## PtBe12 (I4/mmm)
r²SCAN results
magnetic moment: 0.00 μB per formula unit

## orthorhombic Ta₂O₃F₃ (Pmmn, no. 59)
r²SCAN results
magnetic moment: 0.00 μB per formula unit

## orthorhombic sodium strontium orthoborate (NaSrBO₃) (Pnma, no. 62)
HSE results
magnetic moment: 0.00 μB per formula unit

## rhombohedral AuCsCl₂ (R3̄m, no. 166)
GGA-PBE results
magnetic moment: 0.00 μB per formula unit

## monoclinic SiAs₂Se₅ (P2₁/m, no. 11)
r2SCAN+rVV10 results
magnetic moment: 0.00 μB per formula unit

## tetragonal Pd₄Pt₄Fe (I4/mmm, no. 139)
MS1 results
magnetic moment: 5.89 μB per formula unit

## Sc2GaN3 (Cmc21)
r²SCAN results
magnetic moment: 0.00 μB per formula unit

## orthorhombic In₂CrSe₂S₂ (Imma, no. 74)
BEEF-vdW results
remark: another spin order may be lower
magnetic moment: 3.22 μB per formula unit